Simulation summary

Q: What does r2SCAN give for SrZrRh in P4/nmm?
A: The formation energy is -0.48 eV per atom.

Task: estimate the BEEF-vdW result for Pt4NiAg in P4/mmm (remark: doubtful: it includes the strain energy of another functional's geometry).
Answer: formation energy 0.01 eV per atom

Q: What does mBEEF give for Ag3Cu2In in P-6m2 (remark: doubtful: it includes the strain energy of another functional's geometry)?
A: The formation energy is 0.11 eV per atom.

Q: What does WC give for Ti4CoAg in P4/mmm?
A: The formation energy is -0.20 eV per atom.